First-principles data

| Formula | Symmetry | Functional | Result |
|---|---|---|---|
| hexagonal Al3 Ga2 Ir1 Sc3 | P-62m | DFT-r2SCAN | distance to the convex hull 0.0 meV atom⁻¹; cohesive energy of the solid 4.84 eV/atom; DOS at EF 0.32 per eV per atom; bare Sommerfeld coefficient 6.84 mJ/(mol K²); ρ 5.75 g/cc; SOC-corrected formation energy -0.873 eV/atom |
| NbNi6Ga | P4/mmm | DFT-r2SCAN | distance to the convex hull 0.0 meV atom⁻¹; cohesive energy of the solid 4.95 eV/atom; DOS at EF 0.18 per eV per atom; bare Sommerfeld coefficient 3.36 mJ/(mol K²); ρ 9.27 g/cc |
| orthorhombic Au1 Ca1 | Pnma | DFT-r2SCAN | distance to the convex hull 0.0 meV atom⁻¹; cohesive energy of the solid 3.60 eV/atom; DOS at EF 0.48 per eV per atom; bare Sommerfeld coefficient 2.26 mJ/(mol K²); ρ 7.84 g/cc; SOC-corrected formation energy -0.856 eV/atom |
| hexagonal Ge1 La2 | P-62m | DFT-r2SCAN | distance to the convex hull 24 meV atom⁻¹; cohesive energy of the solid 4.66 eV/atom; DOS at EF 0.70 per eV per atom; bare Sommerfeld coefficient 4.92 mJ/(mol K²); ρ 6.30 g/cc |
| rhombohedral S1 Sc2 Se1 | R-3m | DFT-r2SCAN | distance to the convex hull 41 meV atom⁻¹; cohesive energy of the solid 5.36 eV/atom; DOS at EF 0.48 per eV per atom; bare Sommerfeld coefficient 4.52 mJ/(mol K²); ρ 4.39 g/cc |
| tetragonal Ag1 Mn1 Pd2 | P4/mmm | DFT-r2SCAN | distance to the convex hull 35 meV atom⁻¹; cohesive energy of the solid 3.89 eV/atom; DOS at EF 0.27 per eV per atom; bare Sommerfeld coefficient 2.52 mJ/(mol K²); ρ 10.09 g/cc |
| hexagonal C2 In1 Nb4 Sn1 | P-6m2 | DFT-r2SCAN | distance to the convex hull 6 meV atom⁻¹; cohesive energy of the solid 6.33 eV/atom; DOS at EF 0.45 per eV per atom; bare Sommerfeld coefficient 8.56 mJ/(mol K²); ρ 8.24 g/cc; SOC-corrected formation energy -0.501 eV/atom |
| orthorhombic Au5 Ga1 La6 | Immm | DFT-r2SCAN | distance to the convex hull 67 meV atom⁻¹; cohesive energy of the solid 4.43 eV/atom; DOS at EF 0.70 per eV per atom; bare Sommerfeld coefficient 19.9 mJ/(mol K²); ρ 9.72 g/cc; SOC-corrected formation energy -0.813 eV/atom |
| trigonal La3 Pd8 Sr1 | P3m1 | DFT-r2SCAN | distance to the convex hull 70 meV atom⁻¹; cohesive energy of the solid 4.61 eV/atom; DOS at EF 0.65 per eV per atom; bare Sommerfeld coefficient 18.5 mJ/(mol K²); ρ 9.32 g/cc |
| tetragonal Co5 Mg1 Ti4 | P4/mmm | DFT-r2SCAN | distance to the convex hull 11 meV atom⁻¹; cohesive energy of the solid 4.73 eV/atom; DOS at EF 0.45 per eV per atom; bare Sommerfeld coefficient 10.7 mJ/(mol K²); ρ 6.30 g/cc |
| Ce2USe4 | I-42d | r2SCAN+rVV10 | distance to the convex hull 3 meV atom⁻¹; cohesive energy of the solid 5.63 eV/atom; DOS at EF 0.68 per eV per atom; bare Sommerfeld coefficient 11.13 mJ/(mol K²); ρ 7.79 g/cc; SOC-corrected formation energy -1.972 eV/atom |
| orthorhombic Au4 Bi1 Sn5 | Immm | DFT-r2SCAN | distance to the convex hull 97 meV atom⁻¹; cohesive energy of the solid 3.24 eV/atom; DOS at EF 0.45 per eV per atom; bare Sommerfeld coefficient 10.7 mJ/(mol K²); ρ 10.12 g/cc; SOC-corrected formation energy -0.028 eV/atom |
| tetragonal Ba1 Ca2 Cu1 La1 | P4/mmm | DFT-r2SCAN | distance to the convex hull 93 meV atom⁻¹; cohesive energy of the solid 2.78 eV/atom; DOS at EF 1.11 per eV per atom; bare Sommerfeld coefficient 13.15 mJ/(mol K²); ρ 3.52 g/cc |
| CaRh2Sn | P4/mmm | DFT-r2SCAN | distance to the convex hull 49 meV atom⁻¹; cohesive energy of the solid 4.61 eV/atom; DOS at EF 0.21 per eV per atom; bare Sommerfeld coefficient 2.00 mJ/(mol K²); ρ 8.67 g/cc; SOC-corrected formation energy -0.553 eV/atom |
| tetragonal Sr5 Tl3 | I4/mcm | DFT-r2SCAN | distance to the convex hull 17 meV atom⁻¹; cohesive energy of the solid 2.32 eV/atom; DOS at EF 0.61 per eV per atom; bare Sommerfeld coefficient 11.52 mJ/(mol K²); ρ 5.55 g/cc; SOC-corrected formation energy -0.472 eV/atom |
| hexagonal Pt1 Sn1 Yb1 | P-62m | DFT-r2SCAN | distance to the convex hull 15 meV atom⁻¹; cohesive energy of the solid 4.71 eV/atom; DOS at EF 1.10 per eV per atom; bare Sommerfeld coefficient 7.77 mJ/(mol K²); ρ 12.52 g/cc; SOC-corrected formation energy -1.060 eV/atom |